DFT (r2SCAN) gives the sodium europium iron hydride NaEuFeH6 (space group #216) an absolute value of the nuclear quadrupole coupling constant of hydrogen of 0.059 MHz and a max. NQR freq. (H) of 0.047 MHz.

hybrid DFT (HSE06) gives Na2CO3 (space group C2/m) a theoretical Eg (direct) of 6.06 eV and a theoretical Eg (with SOC) of 6.01 eV.